Formula  Space group  Functional  Remark  Result
rock-salt calcium sulphide  -  r2SCAN  -  unit cell volume 185.6 Å³; number of atoms in the cell 8
Janus SnSSe  P3m1  r2SCAN+D3(BJ)-ATM  -  unit cell volume (3 atoms) 74.59 Å³
ScTiP₂  R-3m  r2SCAN+rVV10  -  unit cell volume (hexagonal axes, Z = 3) 202.1 Å³
Au₄In₇Sn  P-43m  PBE  -  unit cell volume 296.5 Å³; number of atoms in the cell 12
InGaNAs  P3m1  r2SCAN  -  unit cell volume 75.92 Å³; number of formula units Z 1; volume per atom 18.98 Å³
Cd₅HgS₅Te  P3m1  HSE06  -  unit cell volume (Z = 1) 325.2 Å³; volume per atom 27.10 Å³
Mg₄CdZnS₆  P2/m  PET-MAD-S 1.6 (machine-learned potential)  -  unit cell volume 214.7 Å³; number of atoms in the cell 12
KTlInBr3  Imm2  PET-OMat-S (machine-learned potential)  -  unit cell volume (Z = 2) 457.3 Å³; volume per atom 38.11 Å³
AuSnSb  P-43m  optPBE-vdW  -  unit cell volume 325.5 Å³; number of formula units Z 4
HfZrMoO₆  Cm  MACE-MPA-0+D3(BJ) (machine-learned potential)  -  unit cell volume (Z = 2) 207.5 Å³; volume per atom 11.53 Å³
WRh₄  I4/mmm  LDA  -  unit cell volume 136.7 Å³; number of atoms in the cell 10
Ge₂PtS₂Te  P3m1  HSEsol+SOC  -  unit cell volume (Z = 1) 115.1 Å³; volume per atom 19.18 Å³
MnAm₆Ge₂S₁₄  P3  r2SCAN  -  unit cell volume 514.3 Å³; number of formula units Z 1; volume per atom 22.36 Å³
TaNiSi  Pnma  r2SCAN  -  unit cell volume 159.2 Å³; number of atoms in the cell 12; volume per atom 13.26 Å³
Ca₂SSe  P-4m2  LDA  -  unit cell volume 124.7 Å³; number of formula units Z 1
BiSbOS2  P4/nmm  rev-vdW-DF2  -  unit cell volume 209.7 Å³; number of formula units Z 2
SnHf3Ge4  P-43m  PBE+rVV10L  -  unit cell volume (8 atoms) 232.1 Å³
Mg6ZrSc7  Amm2  PBEsol  -  unit cell volume (28 atoms) 642.4 Å³; volume per atom 22.94 Å³
CsKAg₂O₂  Immm  LDA  -  unit cell volume 553.2 Å³; number of formula units Z 4; volume per atom 23.05 Å³
RbPa3O8  R-3m  r2SCAN+rVV10  -  unit cell volume (hexagonal axes, 36 atoms) 538.6 Å³; volume per atom 14.96 Å³
TiWC  I-4m2  PW91  -  unit cell volume 156.5 Å³; number of atoms in the cell 12
BaCuTe₂  P2₁/c  r2SCAN+rVV10  -  unit cell volume (Z = 4) 469.9 Å³
Hg₄STe₃  Amm2  r2SCAN  doubtful: two programs disagree under PBEsol  unit cell volume 528.5 Å³; number of formula units Z 2; volume per atom 33.03 Å³
AuBiAsBr  R3m  PBE+D3(BJ)  -  unit cell volume (hexagonal axes) 324.2 Å³; number of formula units Z 3